Zr3PtC (space group Cmcm) was studied in DFT-r2SCAN, where its plasma frequency equals 2.94 eV, its root-mean-square Fermi velocity equals 3.37 ×10⁵ m/s, its product of resistivity and mean free path equals 20.6 ×10⁻¹⁶ Ω m², its minimum plasma frequency equals 2.19 eV, its largest principal value of ω<sub>p</sub> equals 3.75 eV and its ρλ product along the best axis equals 13.1 ×10⁻¹⁶ Ω m².
Within DFT-r2SCAN, HfNiAu (space group I4mm, No. 107) is found to have a plasma frequency of 4.40 eV, a root-mean-square Fermi velocity of 5.91 ×10⁵ m/s, a product of resistivity and mean free path of 15.5 ×10⁻¹⁶ Ω m², a minimum plasma frequency of 3.65 eV, a largest principal value of ω<sub>p</sub> of 4.73 eV and a ρλ product along the best axis of 14.0 ×10⁻¹⁶ Ω m².
Within DFT-r2SCAN, Ni<sub>4</sub>Ir<sub>2</sub>GaSi (space group P-4m2, No. 115) is found to have a plasma frequency of 4.38 eV, a root-mean-square Fermi velocity of 3.16 ×10⁵ m/s, a product of resistivity and mean free path of 11.7 ×10⁻¹⁶ Ω m², a minimum plasma frequency of 3.86 eV, a largest principal value of ω<sub>p</sub> of 5.26 eV and a ρλ product along the best axis of 9.33 ×10⁻¹⁶ Ω m².
Within DFT-r2SCAN, Fe<sub>4</sub>Pd<sub>5</sub>Pt<sub>4</sub> (space group I4/m, No. 87) is found to have a plasma frequency of 4.27 eV, a root-mean-square Fermi velocity of 4.20 ×10⁵ m/s, a product of resistivity and mean free path of 16.1 ×10⁻¹⁶ Ω m², a minimum plasma frequency of 4.09 eV, a largest principal value of ω<sub>p</sub> of 4.63 eV and a ρλ product along the best axis of 11.5 ×10⁻¹⁶ Ω m².
Within DFT-r2SCAN, NiPdAs<sub>4</sub> (space group P2<sub>1</sub>/c, No. 14) is found to have a plasma frequency of 2.23 eV, a root-mean-square Fermi velocity of 4.04 ×10⁵ m/s, a product of resistivity and mean free path of 42.1 ×10⁻¹⁶ Ω m², a minimum plasma frequency of 2.11 eV, a largest principal value of ω<sub>p</sub> of 2.33 eV and a ρλ product along the best axis of 39.6 ×10⁻¹⁶ Ω m².
AuIn (space group P63/mmc) was studied in DFT-r2SCAN, where its plasma frequency equals 7.94 eV, its root-mean-square Fermi velocity equals 11.6 ×10⁵ m/s, its product of resistivity and mean free path equals 9.40 ×10⁻¹⁶ Ω m², its minimum plasma frequency equals 7.73 eV, its largest principal value of ω<sub>p</sub> equals 8.04 eV and its ρλ product along the best axis equals 9.21 ×10⁻¹⁶ Ω m².
Within DFT-r2SCAN, BaYGa (space group P4/nmm) is found to have a plasma frequency of 0.75 eV, a root-mean-square Fermi velocity of 2.01 ×10⁵ m/s, a product of resistivity and mean free path of 198 ×10⁻¹⁶ Ω m², a minimum plasma frequency of 0.72 eV, a largest principal value of ω<sub>p</sub> of 0.81 eV and a ρλ product along the best axis of 196 ×10⁻¹⁶ Ω m².
Within DFT-r2SCAN, Ti<sub>2</sub>Ni<sub>2</sub>PtCuAl<sub>2</sub> (space group P-4m2, No. 115) is found to have a plasma frequency of 3.78 eV, a root-mean-square Fermi velocity of 3.64 ×10⁵ m/s, a product of resistivity and mean free path of 13.0 ×10⁻¹⁶ Ω m², a minimum plasma frequency of 3.69 eV, a largest principal value of ω<sub>p</sub> of 3.97 eV and a ρλ product along the best axis of 12.3 ×10⁻¹⁶ Ω m².